Computed values

## Cu2Pt3 intermetallic (space group No. 164)
EAM (force field) results
cell volume V: 69.39 Å³
number of formula units Z: 1

## AlBN2 (space group No. 31)
DFT (PBEsol) results
cell volume (8 atoms): 63.97 Å³

## Al7P2As3Sb2 (space group No. 8)
PET-MAD-S 1.6 (machine-learned potential) results
cell volume V (28 atoms): 670.1 Å³

## magnesium titanium niobium sulfide (MgTiNb2S6) (space group No. 8)
DFT (r2SCAN) results
unit-cell volume (20 atoms): 378.2 Å³
volume per atom: 18.91 Å³